{"formula": "Al2PtTi", "sg": "Cmcm, orthorhombic", "xc": "r²SCAN", "unit cell volume (Z = 4) [Å³]": 257.0, "volume per atom [Å³]": 16.06}
{"formula": "Hg4SeS2Te", "sg": "Pm, monoclinic", "xc": "r²SCAN", "volume of the unit cell [Å³]": 233.5, "number of formula units Z": 1, "volume per atom [Å³]": 29.19}
{"formula": "manganotapiolite (Ta2MnO6)", "xc": "PBE+U", "unit cell volume (18 atoms) [Å³]": 219.6}
{"formula": "SiGe", "sg": "Imm2, orthorhombic", "xc": "PET-MAD-S 1.6 (machine-learned potential)", "unit-cell volume (20 atoms) [Å³]": 428.0, "volume per atom [Å³]": 21.40}
{"formula": "MoW3O12", "sg": "R-3, rhombohedral", "xc": "PBEsol", "unit cell volume (hexagonal axes) [Å³]": 661.8, "number of formula units Z": 3, "volume per atom [Å³]": 13.79}
{"formula": "CdKP", "sg": "P4/nmm, tetragonal", "xc": "r2SCAN+rVV10", "cell volume V [Å³]": 151.7, "number of atoms in the cell": 6}
{"formula": "FeCaLiF6", "sg": "P312, trigonal", "xc": "r²SCAN", "unit cell volume (9 atoms) [Å³]": 110.9}
{"formula": "TiCo5", "sg": "F-43m", "xc": "r²SCAN", "remark": "doubtful", "cell volume (Z = 4) [Å³]": 283.3}